HSE06 predicts that TlMgInCl6 (P312) has a unit cell volume (9 atoms) of 270.6 Å³ and a volume per atom of 30.06 Å³.
PBEsol gives Y4As2S3 (P-6m2) a conventional cell volume of 220.9 Å³, a number of formula units Z of 1 and a volume per atom of 24.54 Å³.
r2SCAN gives Sc4In3Te (Cmmm) a volume of the conventional unit cell of 404.6 Å³ and a number of atoms in the cell of 16.
PBEsol gives RaSr2PdO5 (Immm) a cell volume V of 275.5 Å³, a number of atoms in the cell of 18 and a volume per atom of 15.31 Å³.
r2SCAN+U gives Cs3NiO2(O2)2 (P-1) a unit-cell volume (Z = 2) of 451.0 Å³.
rev-vdW-DF2 predicts that Pb2O3 (Cmcm) has a unit cell volume of 309.1 Å³ and a number of formula units Z of 4.
PET-MAD-S 1.6 (machine-learned potential) predicts that Si5C3Ge2 (I-4m2) has a cell volume (Z = 2) of 275.9 Å³.
r2SCAN+rVV10 gives KNa2Bi (Fm-3m) a unit cell volume (16 atoms) of 476.5 Å³ and a volume per atom of 29.78 Å³.
PET-OMAD-S (machine-learned potential) predicts that Ba6NaCd2In3 (Immm) has a volume of the conventional unit cell (24 atoms) of 900.2 Å³.
PBEsol gives HfIn (P21/m) (remark: doubtful: it relaxed to a cell whose proportions differ from the given one's by over 8%) a conventional cell volume of 84.37 Å³, a number of atoms in the cell of 4 and a volume per atom of 21.09 Å³.
r2SCAN predicts that alpha-PbO2-type GeO2 (Pbcn) has a cell volume V of 109.5 Å³, a number of atoms in the cell of 12 and a volume per atom of 9.126 Å³.
PBEsol gives Na3Ta2NbO9 (Cmmm) a conventional cell volume of 368.4 Å³, a number of formula units Z of 2 and a volume per atom of 12.28 Å³.
PET-OMAD-S+D3(BJ) (machine-learned potential) predicts that WSSe (R3m) has a conventional cell volume (hexagonal axes, 9 atoms) of 158.0 Å³ and a volume per atom of 17.56 Å³.
MACE-MPA-0 (machine-learned potential) predicts that CdZn5O6 (Cm) has a unit cell volume (Z = 2) of 314.1 Å³ and a volume per atom of 13.09 Å³.
PBEsol predicts that Mg3STe2 (Imm2) has a conventional cell volume of 351.3 Å³ and a number of atoms in the cell of 12.
r2SCAN predicts that Sc5Rh4Sn (P4/mmm) has a unit-cell volume (Z = 1) of 178.3 Å³.
PBE gives CrB-type VB (Cmcm) a volume of the conventional unit cell of 73.04 Å³ and a number of atoms in the cell of 8.
r2SCAN gives Ti2NbO2N3 (Cmcm) a unit cell volume (Z = 4) of 378.6 Å³.
r2SCAN+rVV10 predicts that InSbS2 (R3m) has a unit-cell volume (hexagonal axes) of 307.2 Å³, a number of atoms in the cell of 12 and a volume per atom of 25.60 Å³.
r2SCAN+rVV10 predicts that BaThBr6 (Pmma) has a unit cell volume (16 atoms) of 496.6 Å³.
SevenNet-0 (machine-learned potential) predicts that TaMoCuAl5 (P4/mmm) has a unit cell volume of 122.0 Å³ and a number of formula units Z of 1.
PBEsol predicts that BeCd2ZnTe4 (R3m) has a conventional cell volume (hexagonal axes) of 707.1 Å³ and a number of formula units Z of 3.
HSE06 predicts that CoRh (Pnma) has a unit cell volume (8 atoms) of 106.2 Å³ and a volume per atom of 13.28 Å³.
r2SCAN+D3(BJ) predicts that YBr2Cl (P1) has a unit cell volume (8 atoms) of 267.5 Å³.
r2SCAN+D4 predicts that Sb2Te3 (R-3m) has a unit-cell volume (hexagonal axes, Z = 3) of 496.0 Å³ and a volume per atom of 33.07 Å³.
PBE predicts that Hf5IrAu4 (P4/n) has a volume of the unit cell of 389.8 Å³ and a number of formula units Z of 2.
PBE0 gives CaZr2F10 (C2/m) a unit cell volume (26 atoms) of 465.4 Å³.
PET-MAD-S 1.6+D3(BJ) (machine-learned potential) predicts that cubic BaZrO3 (Pm-3m) has a conventional cell volume of 73.58 Å³ and a number of formula units Z of 1.
PBEsol gives InAlGa2As2Sb2 (Cm) a unit cell volume of 431.7 Å³ and a number of formula units Z of 2.
r2SCAN gives Fe5Al6 (Immm) a conventional cell volume of 291.3 Å³ and a number of formula units Z of 2.
PBEsol gives Ti3Si4Ge2 (C2) a volume of the unit cell of 259.4 Å³ and a number of formula units Z of 2.
r2SCAN+rVV10 gives FeRhO3 (R-3) a cell volume (hexagonal axes) of 616.8 Å³, a number of atoms in the cell of 60 and a volume per atom of 10.28 Å³.